Task: estimate the DFT-PBEsol result for orthorhombic IrNi5Au2 (space group Immm, orthorhombic).
Answer: cell volume V 200.9 Å³, number of atoms in the cell 16 and volume per atom 12.56 Å³

Task: estimate the r²SCAN+rVV10 result for monoclinic CdPtO2(OH)2 (space group C2/m, monoclinic).
Answer: conventional cell volume (Z = 2) 169.8 Å³

Q: What does SevenNet-l3i5 (machine-learned potential) give for CoZn2O3 (space group Cm)?
A: The volume of the conventional unit cell is 148.9 Å³, the number of atoms in the cell is 12 and the volume per atom is 12.41 Å³.

Q: What does DFT-r2SCAN give for monoclinic TlBi (space group P21/m, monoclinic)?
A: The volume of the conventional unit cell (Z = 2) is 128.5 Å³.

Q: What does r²SCAN+D4 give for orthorhombic HfNF (space group Pmmn, orthorhombic)?
A: The unit cell volume (Z = 2) is 78.42 Å³ and the volume per atom is 13.07 Å³.

Q: What does DFT-PBEsol give for monoclinic MgZnO2 (space group C2/m, monoclinic)?
A: The unit cell volume is 152.7 Å³, the number of formula units Z is 4 and the volume per atom is 9.546 Å³.

Task: estimate the DFT-PBEsol result for Y3Ga2N5 (space group C2/m).
Answer: cell volume 257.6 Å³ and number of formula units Z 2

Task: estimate the r²SCAN+U+rVV10 result for VWO5 (space group P4/n).
Answer: unit cell volume 180.2 Å³ and number of atoms in the cell 14

Task: estimate the PET-OMAD-S (machine-learned potential) result for tetragonal TiNbRu2 (space group P4/mmm, tetragonal).
Answer: unit cell volume (Z = 2) 118.2 Å³

Q: What does DFT-PBEsol give for orthorhombic RuAuGe2 (space group Pmn21, orthorhombic)?
A: The volume of the conventional unit cell is 129.5 Å³, the number of formula units Z is 2 and the volume per atom is 16.18 Å³.

Q: What does DFT-PBE give for tetragonal Ga3AsSb2 (space group I-4m2, tetragonal)?
A: The unit-cell volume is 334.9 Å³, the number of formula units Z is 2 and the volume per atom is 27.91 Å³.

Q: What does DFT-HSE06 give for tetragonal SrZnIn3 (space group I4mm, tetragonal)?
A: The cell volume (Z = 2) is 263.3 Å³ and the volume per atom is 26.33 Å³.

Q: What does PET-OMAD-S (machine-learned potential) give for orthorhombic TiPdSi2 (space group Pmc21, orthorhombic)?
A: The unit cell volume is 115.7 Å³ and the number of atoms in the cell is 8.

Q: What does PET-MAD-S 1.6 (machine-learned potential) give for orthorhombic Pd3Bi (space group Pmmn, orthorhombic)?
A: The unit-cell volume is 138.7 Å³ and the number of atoms in the cell is 8.

Task: estimate the DFT-r2SCAN result for Ag4SeS3 (space group Pm).
Answer: cell volume (8 atoms) 161.2 Å³

Task: estimate the PET-OMat-S (machine-learned potential) result for BaAg2GeS3Se (space group P21).
Answer: unit cell volume 409.0 Å³, number of atoms in the cell 16 and volume per atom 25.57 Å³

Q: What does MACE-MPA-0 (machine-learned potential) give for monoclinic ScLaO3 (space group C2/c, monoclinic)?
A: The unit cell volume is 542.5 Å³, the number of formula units Z is 8 and the volume per atom is 13.56 Å³.

Task: estimate the PET-MAD-S 1.6 (machine-learned potential) result for trigonal Cd2SeTe (space group P3m1, trigonal).
Answer: unit cell volume 383.8 Å³, number of formula units Z 3 and volume per atom 31.99 Å³

Task: estimate the DFT-HSE06 result for monoclinic SrPbLuTaO6 (space group P21, monoclinic).
Answer: conventional cell volume 282.4 Å³ and number of atoms in the cell 20

Task: estimate the DFT-r2SCAN result for cubic ScAgCu4 (space group F-43m, cubic).
Answer: volume of the conventional unit cell 332.6 Å³ and number of atoms in the cell 24

Q: What does rVV10 give for Ge2C3 (space group R3m)?
A: The volume of the unit cell (hexagonal axes, Z = 6) is 347.4 Å³.

Q: What does PET-MAD-S 1.6+D3(BJ) (machine-learned potential) give for orthorhombic strontium orthoplumbate (space group Pbam, orthorhombic)?
A: The unit-cell volume (Z = 2) is 217.3 Å³.

Q: What does DFT-r2SCAN give for monoclinic FeB3 (space group C2/m, monoclinic)?
A: The unit cell volume (Z = 4) is 124.0 Å³.

Task: estimate the PET-MAD-S 1.6 (machine-learned potential) result for orthorhombic Sr2Cu3InO7 (space group Pmmm, orthorhombic).
Answer: volume of the conventional unit cell (13 atoms) 158.3 Å³ and volume per atom 12.18 Å³